First-principles data

Within DFT-r2SCAN, Ta₂Ru₃ (space group I4/mmm, No. 139) is found to have an imaginary part of the dielectric constant due to interband transitions at 3 eV of 27 and an imaginary part of the dielectric constant due to interband transitions at 5 eV of 15.

Ru5Ir3 (space group Cmmm) was studied in DFT-r2SCAN, where its imaginary part of the dielectric constant due to interband transitions at 0.5 eV equals 61, its imaginary part of the dielectric constant due to interband transitions at 0.75 eV equals 45, its imaginary part of the dielectric constant due to interband transitions at 1 eV equals 54, its imaginary part of the dielectric constant due to interband transitions at 1.25 eV equals 49, its imaginary part of the dielectric constant due to interband transitions at 1.5 eV equals 47 and its imaginary part of the dielectric constant due to interband transitions at 2 eV equals 43.

Within DFT-r2SCAN, La₆Pt₅ (space group C2/m, No. 12) is found to have an imaginary part of the dielectric constant due to interband transitions at 0.5 eV of 58, an imaginary part of the dielectric constant due to interband transitions at 0.75 eV of 32, an imaginary part of the dielectric constant due to interband transitions at 1 eV of 31, an imaginary part of the dielectric constant due to interband transitions at 1.25 eV of 31, an imaginary part of the dielectric constant due to interband transitions at 1.5 eV of 31 and an imaginary part of the dielectric constant due to interband transitions at 2 eV of 13.

Within DFT-r2SCAN, V₂H (space group C2/m, No. 12) is found to have an imaginary part of the dielectric constant due to interband transitions at 0.5 eV of 38, an imaginary part of the dielectric constant due to interband transitions at 0.75 eV of 27, an imaginary part of the dielectric constant due to interband transitions at 1 eV of 27, an imaginary part of the dielectric constant due to interband transitions at 1.25 eV of 28, an imaginary part of the dielectric constant due to interband transitions at 1.5 eV of 28 and an imaginary part of the dielectric constant due to interband transitions at 2 eV of 24.